Computed values

Q: What does DFT-PBEsol give for the Zr-Ni-Au-Al compound ZrNiAuAl (P$\bar{3}$m1, #164)?
A: The unit cell volume (Z = 2) is 129.8 Å³.

Q: What does DFT (r2SCAN) give for the Ca-Hg-Sn compound CaHg$_{3}$Sn (I4mm, #107)?
A: The unit cell volume (10 atoms) is 266.9 Å³ and the volume per atom is 26.69 Å³.

Task: estimate the OFR2 result for Bi2O2Se (I4/mmm).
Answer: unit-cell volume (Z = 2) 182.6 Å³

Task: estimate the PET-MAD-S 1.6 (machine-learned potential) result for Cd4MgTe5 (Imm2).
Answer: cell volume V 697.2 Å³ and number of formula units Z 2